First-principles data

When K$_{4}$GaBr$_{7}$ (space group No. 5) is calculated with r2SCAN+rVV10 shifted to the HSE06 gap, the n$_{∞}$ is 1.69, the electronic contribution to the dielectric constant is 2.86, the real part of the complex refractive index at 589 nm is 1.73, the birefringence in the long-wavelength limit is 0.008, the refractive-index anisotropy at 589 nm is 0.012 and the Abbe value is 28.
When KAlVF$_{6}$ (space group No. 74) is calculated with r2SCAN+U shifted to the HSE06 gap, the n$_{∞}$ is 1.42, the electronic contribution to the dielectric constant is 2.01, the real part of the complex refractive index at 589 nm is 1.43, the birefringence in the long-wavelength limit is 0.016, the refractive-index anisotropy at 589 nm is 0.019 and the Abbe value is 80.
We ran rVV10 on CuCN (space group No. 183) and found that its minimum optical phonon frequency ω$_{min}$ at the Γ point (imaginary modes negative) is 203.9 cm⁻¹.
When cubic antiperovskite Na$_{3}$OCl is calculated with r²SCAN (remark: has imaginary modes), the maximum imaginary frequency in the phonon spectrum (given as negative) is -51 cm⁻¹, the phonon cutoff frequency is 478 cm⁻¹ and the highest LO phonon frequency at Γ is 478 cm⁻¹.
We ran r2SCAN+rVV10 on C$_{14}$H$_{12}$CdO$_{8}$S (space group No. 13) and found that its incompressibility is 18 GPa.
We ran r2SCAN+rVV10 with HSE06 band edges on S on Ge's site in Ge4Se3S (space group P-1) (site 2i at 0.24 0.87 0.38, in the growth that favours it most) and found that its defect formation energy at the valence band maximum (q = +2) is 2.51 eV, its defect formation energy at the valence band maximum (q = +1) is 2.39 eV, its defect formation energy at the valence band maximum (q = 0) is 2.02 eV, its defect formation energy at the valence band maximum (q = -1) is 3.04 eV and its defect formation energy at the valence band maximum (q = -2) is 3.24 eV.
We ran r2SCAN+U on ZnCoP$_{2}$O$_{7}$ (space group No. 2) and found that its hull distance is 18 meV per atom and its mass per unit volume is 4.16 g cm⁻³.
When BaCo$_{2}$P$_{2}$ (space group No. 154) is calculated with r²SCAN, the average Ba Bader charge is 1.24 e, the average Co Bader charge is 0.10 e and the average P Bader charge is -0.73 e.
We ran r²SCAN on the Te(3d) photoemission peak of Ba$_{4}$In$_{2}$Te$_{2}$S$_{5}$ (space group No. 127) (reference: NiTe2, in space group 164) and found that its E$_{B}$ referred to the valence-band maximum (VBM) is 571.86 eV, its BE shift is -0.76 eV, its initial-state term of the binding energy shift ΔE$_{B}$ is -1.83 eV and its screening contribution to the core-level shift is 1.07 eV.
We ran GGA-PBEsol on CuCAsS (space group R3m) and found that its orientationally averaged effective hole mass (harmonic average) is 0.548 mₑ.
We ran r²SCAN on Zr2Ni9Sn (space group P4/mmm) and found that its zz component of the Zr electric-field-gradient tensor in its principal axis system is 0.94 ×10²¹ V/m², its η of the EFG at Zr is 0.00, its magnitude of e²qQ/h at the Zr site is 3.98 MHz, its highest NQR transition frequency for Zr is 1.19 MHz, its zz component of the Sn electric-field-gradient tensor in its principal axis system is 0.82 ×10²¹ V/m² and its η of the EFG at Sn is 0.00.
When La on Sr's site in Sr4Cu2O7 (space group P21/c) (site 4e at 0.29 0.22 0.21) is calculated with HSE (remark: further charges may be stable), the (+/0) charge transition level above the VBM is 1.68 eV and the (+/0) charge transition level below the CBM is 0.49 eV.
We ran r²SCAN on La3InB (space group Pm-3m) and found that its zz component of the La electric-field-gradient tensor in its principal axis system is -22.8 ×10²¹ V/m², its η of the EFG at La is 0.00, its magnitude of e²qQ/h at the La site is 114 MHz, its highest NQR transition frequency for La is 24.4 MHz, its zz component of the In electric-field-gradient tensor in its principal axis system is 0.00 ×10²¹ V/m² and its zz component of the B electric-field-gradient tensor in its principal axis system is 0.00 ×10²¹ V/m².
We ran HSE on a neutral missing Al atom ($\mathrm{v_{Al}}$) (next to 2 N) in Ga$_{3}$Al$_{3}$NAs$_{5}$ (space group No. 6) (24-atom host supercell) and found that its DOS near E$_{F}$ (about ±0.4 eV) is 0.198 states/eV per atom.
When YInTe$_{2}$ (space group No. 166) is calculated with r²SCAN, the incompressibility is 32 GPa.
When LiAg$_{2}$BiCl$_{6}$ (space group No. 146) is calculated with CAM-B3LYP, the theoretical energy gap is 7.2 eV.